Simulation summary

triclinic C9H16Cl2NO8Pr [P-1] by r²SCAN+rVV10 -> ⟨V_Bader⟩(N) 11.2 Å^3, ⟨V_Bader⟩(H) 3.8 Å^3, ⟨V_Bader⟩(Pr) 16.4 Å^3, ⟨V_Bader⟩(C) 8.9 Å^3, ⟨V_Bader⟩(O) 16.7 Å^3, ⟨V_Bader⟩(Cl) 33.4 Å^3
P4/nmm LaOBr(001) on I4/mmm WSi2(101) by r²SCAN+rVV10 (remark: this method missed its lab check) -> film's static dielectric constant along the surface normal 11.1
Mg5PdPb [P4/mmm] by r2SCAN -> ρ × λ (worst axis) 21.9 ×10⁻¹⁶ Ω m²
tetragonal Hf9TiIn2 [P4/mmm] by r2SCAN -> average Bader charge of Hf 0.22 e, average Bader charge of Ti 0.66 e, average Bader charge of In -1.32 e
orthorhombic RbNpWO6 [Imma] by r²SCAN+U -> E_form -2.60 eV/atom
CrTiSbO6 [P42nm] by r²SCAN+U -> ab-plane hole mass 10 m_e, hole effective mass along c 14 m_e
monoclinic La2CrO6 [C2/c], temperature: 300 K by r2SCAN -> median speed of heat-carrying phonons 2.5 km/s, median phonon lifetime (heat-carrying modes) 3.9 ps
CsN2 [Immm] by r2SCAN -> calculated bandgap energy 0.00 eV
rhombohedral Dy [R-3m] by r2SCAN (remark: metallic, and in good metals electrons carry most of the heat) -> ratio of bulk to shear moduli (K/G) 1.47, longitudinal speed of sound 3.05 km/s, v_t 1.82 km/s, Debye-averaged speed of sound 2.02 km/s, θ_Debye 189 K, theoretical minimum κ_L 0.37 W/mK [observed: Dy (P63/mmc): transverse speed of sound 1.733 km/s (293 K); Dy (hcp, P63/mmc): longitudinal speed of sound 3000 m/s, Debye temperature 158 K (calorimetric)]
tetragonal YbMnO4 [I4_1/amd] by HSE06 -> calculated minimum vertical gap between the valence and conduction bands 2.46 eV
BN [F-43m], Be on B's site next to a vacancy of N by r2SCAN (remark: Be_B–v_N(-2) has rearranged away from the named sites; v_N can rearrange into a lower defect) -> binding energy E_b (positive if bound) for (Be_B-Vac_N)²⁻ from Be_B⁻ + Vac_N⁻ 0.18 eV
tetragonal In5Bi3 [I4/mcm] by r²SCAN+rVV10 -> 5s orbital population per In atom (occupied states) 1.4, centre of gravity of the occupied In 5s states with respect to the Fermi energy -4.53 eV, 5p orbital population per In atom (occupied states) 1.6, 6s orbital population per Bi atom (occupied states) 1.7, centre of gravity of the occupied Bi 6s states with respect to the Fermi energy -10.60 eV, 6p orbital population per Bi atom (occupied states) 3.2
monoclinic RbNa2Np3S8 [Cm] by r²SCAN+rVV10 shifted to the HSE06 gap -> long-wavelength refractive index 2.47, high-frequency dielectric constant 6.11, index of refraction n for 589 nm light 2.21, optical birefringence (λ → ∞) 0.502, birefringence Δn at 589 nm 0.464, direct-transition absorption onset at α = 1 × 10⁴ cm⁻¹ 1.37 eV
cubic MgHfAgAu [F-43m] by r2SCAN -> stiffness matrix element C11 148 GPa, stiffness matrix element C12 108 GPa, stiffness matrix element C44 64.8 GPa
trigonal Cs2KCl3 [P-3m1] by HSE06 -> calculated bandgap energy 6.29 eV
Pt4Ni4Ga, (100) film, about 8 Å thick (on the ordered crystal's own axes), with Co for the outermost Ni by PBEsol -> magnetization M 0.61 μB per atom
LiGaSi2O6 clinopyroxene [C2/c], (1 0 0) facet, O-terminated, with LiGa beneath, from the bulk band edges by r2SCAN -> surface IP 8.41 eV
amorphous Si2N2O, Cl on O's site, mean over sites by HSE06 (remark: this method missed its lab check in oxides; a learned potential made the glass; often inside a band) -> 0 → -1 charge transition level above the valence band top, atoms fixed in the relaxed structure of charge state 0 4.41 eV, vertical trap depth below the conduction band edge for q = 0 → -1 0.28 eV
trigonal Pb2TeI2 [P-3m1] by r²SCAN+rVV10 shifted to the HSE06 gap -> calculated absorption onset relative to the band gap 0.40 eV, direct-transition absorption onset at α = 10 × 10⁴ cm⁻¹ 2.74 eV, direct contribution to the absorption coefficient at 589 nm 0.21 per μm, η_max of an ideal 0.5 μm thick solar cell (direct transitions only) 14.1 %
monoclinic Sc5SnTe5 [C2/m] by r²SCAN+rVV10 -> stiffness matrix element C44 27.3 GPa, stiffness matrix element C55 46.3 GPa, stiffness matrix element C66 27.0 GPa, stiffness matrix element C15 -13.6 GPa, stiffness matrix element C25 0.5 GPa, stiffness matrix element C35 14.2 GPa
monoclinic Sr2Ti3O8 [C2/m], holes in the valence band by HSE06 + spin-orbit coupling -> thermopower S with 1e+18 carriers/cm³ at 900 K 840 μV/K, thermopower S with 1e+19 carriers/cm³ at 900 K 641 μV/K, thermopower S with 1e+20 carriers/cm³ at 900 K 443 μV/K, thermopower S with 1e+21 carriers/cm³ at 900 K 250 μV/K
NaK2Br3 [I4/mmm] by r2SCAN -> wavenumber of the lowest-lying optical phonon at the Brillouin zone centre (negative if imaginary) 38.14 cm^-1, relative permittivity ε_r (electronic contribution, averaged over directions) 2.522, mean long-wavelength refractive index 1.588, birefringence (n_e − n_o) -0.002
tetragonal AgScSiSe4 [I-4] by PET-MAD-S 1.6 (machine-learned potential) -> wavenumber of the lowest-lying optical phonon at the Brillouin zone centre (negative if imaginary) 36.97 cm^-1
orthorhombic Sn3O2F2 [Pnma] by r²SCAN+rVV10 -> distance between the nearest tin and fluorine atoms 2.05 Å, distance between the nearest tin and oxygen atoms 2.18 Å